Calculated properties

CsRhTe<sub>2</sub> (space group No. 166) by r2SCAN+rVV10 => energy of formation -0.72 eV/atom
La2Mo2O9 (space group P1) by r2SCAN => mean Bader charge (La) 2.27 e, mean Bader charge (Mo) 2.76 e, mean Bader charge (O) -1.12 e
CoRh<sub>2</sub>IrO<sub>8</sub> (space group No. 10) by r2SCAN+U => colour CIELAB (L*) 60, colour CIELAB (a*) -5, colour CIELAB (b*) -3, colour CIELAB (C*) 6
ScIn<sub>3</sub>AlN<sub>5</sub> (space group No. 160) by HSE06 => lowest optical phonon at the zone centre (negative if imaginary) 57.79 cm⁻¹
MoAl (space group No. 129) by r2SCAN => states at the Fermi level per eV per atom of its element (Mo 4d) 0.55, states at the Fermi level per eV per atom of its element (Al 3p) 0.20
Y2Sc3S6 (space group C2/m) by r2SCAN => daylight through a 10 nm film 86 %, width of hyperbolic range 0.00 eV, mean interband ε2 from 800 to 2500 nm 8.6
C<sub>7</sub>H<sub>15</sub>BrN<sub>2</sub>O (space group No. 4) by r2SCAN+rVV10 => nearest neighbours (H–O) 0.98 Å, nearest neighbours (C–H) 1.09 Å, nearest neighbours (C–N) 1.16 Å, nearest neighbours (H–Br) 2.22 Å
Co<sub>4</sub>CuAgAl<sub>2</sub> (space group No. 65), ε<sub>biax</sub> = +1.5% in the (001) plane by PBEsol (remark: without LO-TO splitting) => top optical phonon 341 cm-1
CuPtGaO<sub>4</sub> (space group No. 74), electron transport by r2SCAN with spin–orbit coupling (remark: The undoped crystal's own electrons and holes change the coefficient by 10 μV/K or more up to 10¹⁹ per cm³ at 600 K and up to 10²⁰ at 900 K, and the second set's often at heavier doping and lower temperature too. Those values hang on the gap, and on giving electrons and holes the same relaxation time. r2SCAN usually makes a gap too narrow. HSE06 gives these bands a gap of 1.43 eV) => Seebeck coefficient at 600 K (doping 1e+18 per cm³) -393 μV/K, Seebeck coefficient at 600 K (doping 1e+19 per cm³) -361 μV/K, Seebeck coefficient at 600 K (doping 1e+20 per cm³) -204 μV/K, Seebeck coefficient at 600 K (doping 1e+21 per cm³) -118 μV/K
Be<sub>2</sub>(BO<sub>3</sub>)F (space group No. 167) by G0W0@r2SCAN => calculated excess of the least direct gap over the band gap by G0W0, before the exciton 0.00 eV
CaBiF6 (space group C2/m) by r2SCAN+D4 => density of states within about 0.2 eV of the Fermi level 0.569 states/eV per atom
(40-3) WOI<sub>2</sub>Br surface (space group No. 12) by r2SCAN => surface energy 0.04 J/m2